1. triclinic C14H15N3S (P-1): r²SCAN+rVV10 hole eff. mass (14° from [01−1]) 3.8 m_0, mh* (22° from b*) 23 m_0
2. tetragonal LiAg2VO4 (I-4): r2SCAN valence-band hole effective mass within the ab plane 2.8 m_0, c-axis hole effective mass 11 m_0
3. monoclinic Ag2TeO5 (Cc): r2SCAN hole effective mass mh* at 11° from [100] 3.0 m_0, hole effective mass at 11° from the c* axis 9.2 m_0, hole effective mass along the b axis 13 m_0
4. monoclinic C6H4Cl2O2S (P21/c): r²SCAN+rVV10 hole effective mass along the b axis 3.5 m_0, hole eff. mass (a direction) 8.7 m_0
5. tetragonal Ca4SbAsO (I4mm): r2SCAN valence-band hole effective mass within the ab plane 0.33 m_0, c-axis hole effective mass 1.6 m_0
6. monoclinic TlPdBr3 (C2/c): r²SCAN+rVV10 hole eff. mass (4° from [101]) 0.45 m_0, hole eff. mass (4° from [10−1]) 2.3 m_0, hole effective mass along the b axis 24 m_0
7. hilgardite-3A (Ca2B5O9Cl·H2O): r2SCAN hole effective mass at 5° from the b axis 8.5 m_0, effective hole mass along a direction tilted 18° from the c axis 22 m_0
8. rhombohedral Cs5AuBi2 (R-3m): r²SCAN+rVV10 valence-band hole effective mass within the ab plane 0.96 m_0, c-axis hole effective mass 0.79 m_0
9. Li2AgSbS4 (I-4): r2SCAN valence-band hole effective mass within the ab plane 1.4 m_0, c-axis hole effective mass 2.7 m_0
10. RhAsCl2 (P3m1): r²SCAN+rVV10 valence-band hole effective mass within the ab plane 1.7 m_0, c-axis hole effective mass 2.3 m_0
11. monoclinic LaAlS3 (P21/c): r2SCAN hole eff. mass (5° from [101]) 1.0 m_0, mh* along [10−1] 3.0 m_0, hole effective mass along the b axis 4.9 m_0
12. monoclinic Ag3ZrCl7 (Cm): r²SCAN+rVV10 c-axis hole effective mass 2.4 m_0, hole effective mass along the b axis 2.9 m_0, effective mass of holes normal to the (100) plane 21 m_0
13. Rb2ReOCl5 (I4mm): r²SCAN+rVV10 valence-band hole effective mass within the ab plane 1.6 m_0
14. CaAg2GeS4 (I-42m): r2SCAN valence-band hole effective mass within the ab plane 0.31 m_0, c-axis hole effective mass 1.7 m_0
15. monoclinic In3HfF9 (Cc): r2SCAN hole effective mass along the b axis 0.88 m_0, mh* along [10−1] 13 m_0
16. rhombohedral ZnGaPS (R3m): r2SCAN valence-band hole effective mass within the ab plane 0.33 m_0, c-axis hole effective mass 1.8 m_0
17. tetragonal BaCu2V2O8 (I-42d): r2SCAN valence-band hole effective mass within the ab plane 18 m_0, c-axis hole effective mass 23 m_0
18. monoclinic Na2RhNpSe4 (P2/m): r2SCAN mh at 8° to the (100) plane normal 1.6 m_0, hole effective mass along the b axis 6.2 m_0, effective hole mass along a direction tilted 8° from the c axis 6.3 m_0
19. BeVF4 (Cmcm): r²SCAN+U hole effective mass along the b axis 29 m_0, c-axis hole effective mass 48 m_0
20. Li6Zr6HCl18 (P1): r2SCAN hole eff. mass (a direction) 18 m_0
21. double perovskite La2ZnMnO6: r²SCAN+U hole effective mass along the b axis 1.2 m_0, hole effective mass mh* at 14° from [100] 1.8 m_0, hole effective mass at 14° from the c* axis 2.2 m_0
22. monoclinic K2NaNpBr6 (P21/c): r²SCAN+rVV10 hole effective mass along the b axis 22 m_0
23. orthorhombic CsBa2(N3)5 (Pnma): r2SCAN hole effective mass along the b axis 6.8 m_0, hole eff. mass (a direction) 7.4 m_0, c-axis hole effective mass 9.9 m_0
24. monoclinic BaIn2ZrCl8 (P2/m): r²SCAN+rVV10 hole effective mass at 15° from the c* axis 0.65 m_0, hole effective mass along the b axis 1.4 m_0, hole effective mass mh* at 15° from [100] 2.4 m_0